{"compound": "BiInSb4Te9", "space_group": "Cm", "method": "PET-MAD-S 1.6+D3(BJ) (machine-learned potential)", "cell volume [Å³]": 984.3, "number of atoms in the cell": 30}
{"compound": "NaCl (sodium chloride)", "method": "GGA-PBE", "unit cell volume (Z = 4) [Å³]": 184.2}
{"compound": "Mo2SSe3", "space_group": "Pmc21", "method": "r2SCAN+D3(BJ)", "unit cell volume (12 atoms) [Å³]": 238.2, "volume per atom [Å³]": 19.85}
{"compound": "Zn2Sc3InO8 (zinc scandium indium oxide)", "space_group": "R-3m, No. 166", "method": "r²SCAN", "unit cell volume (hexagonal axes) [Å³]": 507.3, "number of atoms in the cell": 42}
{"compound": "Mg2V4CN", "space_group": "P-3m1, No. 164", "method": "GGA-PBEsol", "cell volume V [Å³]": 102.4, "number of atoms in the cell": 8}
{"compound": "1T-NbTe2", "method": "rVV10", "volume of the unit cell [Å³]": 83.98, "number of atoms in the cell": 3}
{"compound": "intermetallic Y3NiZn2", "space_group": "P2/m, No. 10", "method": "r2SCAN+rVV10", "conventional cell volume [Å³]": 126.2, "number of formula units Z": 1}
{"compound": "CoZnB", "space_group": "P21/m", "method": "r²SCAN", "volume of the unit cell [Å³]": 778.4, "number of formula units Z": 26, "volume per atom [Å³]": 9.980}
{"compound": "Mg2AlGa3S4Se4", "space_group": "P1", "method": "r²SCAN", "cell volume [Å³]": 334.5, "number of formula units Z": 1}
{"compound": "Zr3GeO8", "space_group": "Pmmm, No. 47", "method": "LAK", "conventional cell volume (Z = 1) [Å³]": 148.1}
{"compound": "Sr2Pt4ZnIn3", "space_group": "P-4m2", "method": "r²SCAN", "cell volume [Å³]": 226.4, "number of atoms in the cell": 10}
{"compound": "intermetallic YCu", "space_group": "Cmcm, No. 63", "method": "r2SCAN+SOC", "conventional cell volume [Å³]": 172.2, "number of formula units Z": 4}